Computed values

r2SCAN predicts that orthorhombic Ta3ReTc2 (space group No. 65) has an E_form of -0.6 eV per atom.

r2SCAN gives trigonal Ag2ZrCl6 (space group No. 162) a ρ_calc of 3.93 g/cc, a signed distance to the hull of all other phases (positive above) of -3 meV per atom and a cohesive energy (E_coh) of 3.59 eV per atom.